At the r2SCAN level, ScPd5In4 (P4/mmm) shows a Sc-site Vzz of 1.71 ×10²¹ V/m², an EFG asymmetry parameter η at the Sc site of 0.00, a Sc quadrupolar coupling magnitude of 9.08 MHz and a highest pure quadrupole resonance frequency of scandium of 1.95 MHz.
At the r2SCAN level, Ba2Rh3AuSn4 (P-4m2) shows a Ba-site Vzz of 2.02 ×10²¹ V/m², an EFG asymmetry parameter η at the Ba site of 0.48, a Ba quadrupolar coupling magnitude of 11.5 MHz and a highest pure quadrupole resonance frequency of barium of 5.99 MHz.
At the r2SCAN+U level, CoHPO4·H2O (R-3) shows a Co-site Vzz of 8.90 ×10²¹ V/m², an EFG asymmetry parameter η at the Co site of 0.53, a Co quadrupolar coupling magnitude of 90.4 MHz, a highest pure quadrupole resonance frequency of cobalt of 18.8 MHz, a P-site Vzz of 3.64 ×10²¹ V/m² and an EFG asymmetry parameter η at the P site of 0.11.
At the r2SCAN+rVV10 level, MgZnTe2 (R3m) shows a Mg-site Vzz of -0.017 ×10²¹ V/m², an EFG asymmetry parameter η at the Mg site of 0.00, a Mg quadrupolar coupling magnitude of 0.079 MHz, a highest pure quadrupole resonance frequency of magnesium of 0.024 MHz, a Zn-site Vzz of -0.33 ×10²¹ V/m² and an EFG asymmetry parameter η at the Zn site of 0.00.
According to r2SCAN, CrPd6Cu2 (C2/m) has a Cr-site Vzz of -2.02 ×10²¹ V/m², an EFG asymmetry parameter η at the Cr site of 0.84, a Cr quadrupolar coupling magnitude of 7.34 MHz, a highest pure quadrupole resonance frequency of chromium of 4.08 MHz, a Cu-site Vzz of -0.94 ×10²¹ V/m² and an EFG asymmetry parameter η at the Cu site of 0.29.
At the r2SCAN level, ZrRhIrGa (I-4m2) shows a Zr-site Vzz of -1.13 ×10²¹ V/m², an EFG asymmetry parameter η at the Zr site of 0.00, a Zr quadrupolar coupling magnitude of 4.79 MHz, a highest pure quadrupole resonance frequency of zirconium of 1.44 MHz, a Rh-site Vzz of 2.86 ×10²¹ V/m² and an EFG asymmetry parameter η at the Rh site of 0.00.
At the r2SCAN level, Cs3Bi2F9 (P321) shows a Bi-site Vzz of -25.4 ×10²¹ V/m², an EFG asymmetry parameter η at the Bi site of 0.00, a Bi quadrupolar coupling magnitude of 259 MHz and a highest pure quadrupole resonance frequency of bismuth of 43.2 MHz.
At the r2SCAN+rVV10 level, CsAs4O6Br (P6/mmm) shows a Cs-site Vzz of 1.57 ×10²¹ V/m², an EFG asymmetry parameter η at the Cs site of 0.00, a Cs quadrupolar coupling magnitude of 0.130 MHz, a highest pure quadrupole resonance frequency of cesium of 0.028 MHz, an As-site Vzz of -24.9 ×10²¹ V/m² and an EFG asymmetry parameter η at the As site of 0.00.
At the r2SCAN level, Y5IrGe2 (Pnma) shows a Ge-site Vzz of 4.58 ×10²¹ V/m², an EFG asymmetry parameter η at the Ge site of 0.32, a Ge quadrupolar coupling magnitude of 21.7 MHz and a highest pure quadrupole resonance frequency of germanium of 3.59 MHz.
According to r2SCAN+U+rVV10, CsAgV2Cl8 (P-3) has a Cs-site Vzz of 0.34 ×10²¹ V/m², an EFG asymmetry parameter η at the Cs site of 0.00, a Cs quadrupolar coupling magnitude of 0.029 MHz, a highest pure quadrupole resonance frequency of cesium of 0.006 MHz, an Ag-site Vzz of -0.65 ×10²¹ V/m² and an EFG asymmetry parameter η at the Ag site of 0.00.
At the r2SCAN+U level, ZnCoSi2O6 (C2/c) shows a Zn-site Vzz of -9.49 ×10²¹ V/m², an EFG asymmetry parameter η at the Zn site of 0.34, a Zn quadrupolar coupling magnitude of 28.0 MHz, a highest pure quadrupole resonance frequency of zinc of 8.22 MHz, a Co-site Vzz of 9.50 ×10²¹ V/m² and an EFG asymmetry parameter η at the Co site of 0.42.
At the r2SCAN+rVV10 level, Ca2SbSe (C2/m) shows a Ca-site Vzz of -0.85 ×10²¹ V/m², an EFG asymmetry parameter η at the Ca site of 0.52, a Ca quadrupolar coupling magnitude of 0.841 MHz, a highest pure quadrupole resonance frequency of calcium of 0.175 MHz, a Sb-site Vzz of -31.1 ×10²¹ V/m² and an EFG asymmetry parameter η at the Sb site of 0.64.
At the r2SCAN level, Ca2AgZn (Amm2) shows an Ag-site Vzz of 6.00 ×10²¹ V/m², an EFG asymmetry parameter η at the Ag site of 0.90, a Zn-site Vzz of 3.02 ×10²¹ V/m², an EFG asymmetry parameter η at the Zn site of 0.23, a Zn quadrupolar coupling magnitude of 8.91 MHz and a highest pure quadrupole resonance frequency of zinc of 2.65 MHz.
At the r2SCAN level, Tl3ScCr2Se6 (C2/m) shows a Sc-site Vzz of 0.85 ×10²¹ V/m², an EFG asymmetry parameter η at the Sc site of 0.86, a Sc quadrupolar coupling magnitude of 4.50 MHz, a highest pure quadrupole resonance frequency of scandium of 0.886 MHz, a Cr-site Vzz of 0.34 ×10²¹ V/m² and an EFG asymmetry parameter η at the Cr site of 0.01.
At the r2SCAN level, ZnIn6Ga (Amm2) shows a Zn-site Vzz of -1.68 ×10²¹ V/m², an EFG asymmetry parameter η at the Zn site of 0.59, a Zn quadrupolar coupling magnitude of 4.95 MHz, a highest pure quadrupole resonance frequency of zinc of 1.40 MHz, a Ga-site Vzz of 2.63 ×10²¹ V/m² and an EFG asymmetry parameter η at the Ga site of 0.37.
According to r2SCAN, Sr2NiCuSn4 (Amm2) has a Ni-site Vzz of 1.88 ×10²¹ V/m², an EFG asymmetry parameter η at the Ni site of 0.95, a Ni quadrupolar coupling magnitude of 7.35 MHz, a highest pure quadrupole resonance frequency of nickel of 4.20 MHz, a Cu-site Vzz of 0.86 ×10²¹ V/m² and an EFG asymmetry parameter η at the Cu site of 0.75.
According to r2SCAN+rVV10, Sr8Bi5Cl (I-4) has a Cl-site Vzz of -0.96 ×10²¹ V/m², an EFG asymmetry parameter η at the Cl site of 0.00, a Cl quadrupolar coupling magnitude of 1.90 MHz and a highest pure quadrupole resonance frequency of chlorine of 0.951 MHz.
According to r2SCAN, TiCo2Pt (P4/mmm) has a Ti-site Vzz of 1.06 ×10²¹ V/m², an EFG asymmetry parameter η at the Ti site of 0.00, a Ti quadrupolar coupling magnitude of 6.34 MHz, a highest pure quadrupole resonance frequency of titanium of 1.36 MHz and a Co-site Vzz of 5.27 ×10²¹ V/m².
According to r2SCAN, Li6US6 (R-3m) has a S-site Vzz of 1.39 ×10²¹ V/m², an EFG asymmetry parameter η at the S site of 0.13, a S quadrupolar coupling magnitude of 2.34 MHz and a highest pure quadrupole resonance frequency of sulfur of 1.17 MHz.
At the r2SCAN+rVV10 level, Cs2SiPo3 (C2/m) shows a Si-site Vzz of -2.46 ×10²¹ V/m² and an EFG asymmetry parameter η at the Si site of 0.67.
According to r2SCAN, Li2IrO4 (C2/m) has a Li-site Vzz of -0.11 ×10²¹ V/m², an EFG asymmetry parameter η at the Li site of 0.33, a Li quadrupolar coupling magnitude of 0.107 MHz and a highest pure quadrupole resonance frequency of lithium of 0.055 MHz.
At the r2SCAN level, RuRhP (Pnma) shows a Ru-site Vzz of -2.28 ×10²¹ V/m², an EFG asymmetry parameter η at the Ru site of 0.76, a Ru quadrupolar coupling magnitude of 25.4 MHz, a highest pure quadrupole resonance frequency of ruthenium of 6.98 MHz, a Rh-site Vzz of 3.38 ×10²¹ V/m² and an EFG asymmetry parameter η at the Rh site of 0.63.
According to r2SCAN+rVV10, Cu2Mo(NH3)4(CN)8 (Fdd2) has a Cu-site Vzz of -12.1 ×10²¹ V/m², an EFG asymmetry parameter η at the Cu site of 0.10, a Cu quadrupolar coupling magnitude of 64.3 MHz, a highest pure quadrupole resonance frequency of copper of 32.2 MHz, a Mo-site Vzz of -10.6 ×10²¹ V/m² and an EFG asymmetry parameter η at the Mo site of 0.64.
According to r2SCAN, CaMn3P2 (C2/m) has a Ca-site Vzz of 2.72 ×10²¹ V/m², an EFG asymmetry parameter η at the Ca site of 0.38, a Ca quadrupolar coupling magnitude of 2.68 MHz and a highest pure quadrupole resonance frequency of calcium of 0.566 MHz.
According to r2SCAN+rVV10, C10H11Cl5N2Re (P21/m) has a Re-site Vzz of -4.33 ×10²¹ V/m², an EFG asymmetry parameter η at the Re site of 0.23, a Re quadrupolar coupling magnitude of 203 MHz and a highest pure quadrupole resonance frequency of rhenium of 60.3 MHz.
At the r2SCAN+rVV10 level, Sr2Ni2Si (R-3m) shows a Sr-site Vzz of -5.35 ×10²¹ V/m², an EFG asymmetry parameter η at the Sr site of 0.00, a Sr quadrupolar coupling magnitude of 39.4 MHz, a highest pure quadrupole resonance frequency of strontium of 6.57 MHz, a Ni-site Vzz of 4.46 ×10²¹ V/m² and an EFG asymmetry parameter η at the Ni site of 0.00.
According to r2SCAN, CuCdF5 (P-1) has a Cd-site Vzz of -6.43 ×10²¹ V/m² and an EFG asymmetry parameter η at the Cd site of 0.78.
At the r2SCAN level, Ba2ThHfO6 (I4/m) shows a Ba-site Vzz of -9.91 ×10²¹ V/m², an EFG asymmetry parameter η at the Ba site of 0.00, a Ba quadrupolar coupling magnitude of 56.5 MHz, a highest pure quadrupole resonance frequency of barium of 28.3 MHz, a Th-site Vzz of -0.66 ×10²¹ V/m² and an EFG asymmetry parameter η at the Th site of 0.00.
At the r2SCAN level, Mg3Rh4Zn (R-3m) shows a Zn-site Vzz of -0.21 ×10²¹ V/m², an EFG asymmetry parameter η at the Zn site of 0.00, a Zn quadrupolar coupling magnitude of 0.611 MHz and a highest pure quadrupole resonance frequency of zinc of 0.183 MHz.
According to r2SCAN+rVV10, SrHgGeSe4 (Ama2) has a Sr-site Vzz of -2.93 ×10²¹ V/m², an EFG asymmetry parameter η at the Sr site of 0.86, a Sr quadrupolar coupling magnitude of 21.6 MHz, a highest pure quadrupole resonance frequency of strontium of 3.38 MHz, a Ge-site Vzz of -2.81 ×10²¹ V/m² and an EFG asymmetry parameter η at the Ge site of 0.81.
According to r2SCAN+rVV10, ReTeSeCl4 (I-4) has a Re-site Vzz of -8.06 ×10²¹ V/m², an EFG asymmetry parameter η at the Re site of 0.24, a Re quadrupolar coupling magnitude of 378 MHz, a highest pure quadrupole resonance frequency of rhenium of 112 MHz, a Te-site Vzz of -95.8 ×10²¹ V/m² and an EFG asymmetry parameter η at the Te site of 0.14.
At the r2SCAN+rVV10 level, K3CeSc3Se8 (R-3m) shows a K-site Vzz of -1.69 ×10²¹ V/m², an EFG asymmetry parameter η at the K site of 0.54, a K quadrupolar coupling magnitude of 2.47 MHz, a highest pure quadrupole resonance frequency of potassium of 1.29 MHz, a Ce-site Vzz of 5.65 ×10²¹ V/m² and an EFG asymmetry parameter η at the Ce site of 0.00.